At the r2SCAN+rVV10 level, La8P3OS4 (R-3m) shows an interband ε2 (0.5 eV) of 24, an interband ε2 (0.75 eV) of 8.0, an interband ε2 (1 eV) of 3.1, an interband ε2 (1.25 eV) of 1.6, an interband ε2 (1.5 eV) of 1.2 and an interband ε2 (2 eV) of 1.0.
According to r²SCAN, clinopyroxene InNaGe2O6 (at 600 K) has a lattice thermal conductivity within one 100 nm grain (a) of 1.4 W/(m K), a lattice thermal conductivity within one 100 nm grain (b) of 1.5 W/(m K) and a lattice thermal conductivity within one 100 nm grain (c) of 2.3 W/(m K).
According to r²SCAN, Sn5Mg2S5Se2 (R3m) (-0.8% biaxial strain in the (10-10) plane) has a lattice constant a of 4.037 Å, a lattice constant c of 69.62 Å, a density of 4.907 g/cm³, a mean distance to the nearest neighbour of 2.817 Å, a shortest distance from Sn to its first shell of neighbours of 2.869 Å and a longest distance from Sn to its first shell of neighbours of 2.960 Å.
According to r2SCAN with HSE06 band edges, the N_O defect in TiSr6O8 (Fm-3m) (site 24e at 0.2 0 0) (remark: further charges may be stable) has a transition level above valence band (+3/0) of 1.63 eV, a transition level below conduction band (+3/0) of 3.12 eV, a transition level above valence band (0/-1) of 1.91 eV and a transition level below conduction band (0/-1) of 2.84 eV.